Formula & Space group & Case & Method & Remark & Result \\
\hline
trigonal Cu2YGdO4 & P-3m1, no. 164 & temperature: 300 & r2SCAN & without scattering by spins & largest eigenvalue of κ_lat (r2SCAN, phonon BTE, T = 300 K) 16.04 W/m·K; directionally averaged lattice thermal conductivity κl at 300 K for a monoisotopic composition (Peierls–Boltzmann equation, r2SCAN) 15.28 W/m·K; lattice thermal conductivity along the a axis at 300 K from the Boltzmann transport equation with r2SCAN 14.50 W/m·K; phonon thermal conductivity along b at 300 K from r²SCAN Boltzmann transport calculations 14.50 W/m·K; lattice thermal conductivity along [001] at 300 K obtained by solving the BTE with r2SCAN force constants 16.04 W/m·K \\
Mg2HgZnTe4 & I-42m & - & r2SCAN+rVV10 & - & largest eigenvalue of κ_lat (r2SCAN, phonon BTE, T = 300 K) 2.08 W/m·K; r²SCAN+vdW ratio κph(50 nm grains)/κph(bulk) at 300 K 51.7 % \\
hexagonal SmCsO2 & P63/mmc, no. 194 & - & r2SCAN & - & largest eigenvalue of κ_lat (r2SCAN, phonon BTE, T = 300 K) 7.05 W/m·K \\
cubic Al3Ga2LiO8 & P4332, no. 212 & temperature: 300 & r2SCAN & - & largest eigenvalue of κ_lat (r2SCAN, phonon BTE, T = 300 K) 29.03 W/m·K; directionally averaged lattice thermal conductivity κl at 300 K for a monoisotopic composition (Peierls–Boltzmann equation, r2SCAN) 29.32 W/m·K; four-phonon scattering rate of heat-carrying phonons normalized to their total rate at 300 K (Boltzmann equation, r2SCAN functional) 1.6 %; cutoff MFP giving half of the total lattice thermal conductivity at 300 K by the BTE with the r2SCAN meta-GGA 218.9 nm; lattice thermal conductivity along the a axis at 300 K from the Boltzmann transport equation with r2SCAN 29.03 W/m·K; phonon thermal conductivity along b at 300 K from r²SCAN Boltzmann transport calculations 29.03 W/m·K \\